According to EAM (force field), Ni₃Fe₂Co in P1 has a unit cell volume of 66.97 Å³, a number of formula units Z of 1 and a volume per atom of 11.16 Å³. At the DFT (r2SCAN) level, FrRbK₂OI₂ in I4mm shows a cell volume V (Z = 2) of 557.8 Å³. At the DFT (r2SCAN) level, CrFe5 in Cmmm shows a unit cell volume (Z = 2) of 141.2 Å³ and a volume per atom of 11.77 Å³. At the vdW-DF-cx level, In4BiSb3 in I4mm (remark: doubtful: it relaxed to a cell whose proportions differ from the given one's by over 8%) shows a cell volume V (Z = 2) of 450.4 Å³ and a volume per atom of 28.15 Å³. At the DFT (r2SCAN) level, CsRb₃F₈ in Immm shows a unit-cell volume of 464.0 Å³ and a number of formula units Z of 2. At the r2SCAN+U level, Fe₉Cr₃O₁₆ in C2/m shows a unit cell volume (Z = 2) of 605.4 Å³ and a volume per atom of 10.81 Å³. According to DFT (r2SCAN), NaPbO(BO₃) in Pnma has a cell volume V of 362.9 Å³ and a number of atoms in the cell of 28. According to DFT (PBEsol), SrPb2SnTe3S in Pm has a unit cell volume of 257.0 Å³ and a number of formula units Z of 1. According to PET-OMat-S (machine-learned potential), Ta2Ni in Fmmm has a unit-cell volume of 188.3 Å³, a number of atoms in the cell of 12 and a volume per atom of 15.69 Å³. At the DFT (PBEsol) level, C5Si in P-3m1 shows a volume of the unit cell (12 atoms) of 86.16 Å³ and a volume per atom of 7.180 Å³. At the DFT (PBEsol) level, RbTiPBr₂ in P6̄m2 shows a cell volume of 144.7 Å³ and a number of atoms in the cell of 5. According to MACE-MPA-0 (machine-learned potential), NaCdSb in Pnma has a unit cell volume of 329.6 Å³ and a number of atoms in the cell of 12.